DFT results

| formula | symmetry | system | method | result |
|---|---|---|---|---|
| Ba2Al4Ge3Si | P-4m2 | - | r²SCAN | reflectance at 450 nm 58 %; reflectance at 550 nm 53 %; reflectance at 633 nm 51 %; reflectance at 650 nm 51 % |
| Li2Sn2Se3 | C2/m | H_i center | r²SCAN, against HSE06's band edges | ΔE_form(H_i, q = +1) at the VBM 1.37 eV |
| tungsten tetrachloride oxide (WOCl4) | I4 | - | r²SCAN+rVV10 and r²SCAN | frequency of the strongest Raman-active phonon 820 cm^-1; % of total integrated Raman intensity in the dominant peak 26; scattering efficiency of the strongest Raman line 1400 ×10⁻⁹ per cm per sr; differential Raman cross section per unit volume summed over all lines 5200 ×10⁻⁹ per cm per sr; average ion-clamped dielectric constant 4.14 |
| Pd5PtAu6 | Immm | - | r²SCAN | E_f -0.07 eV atom⁻¹ |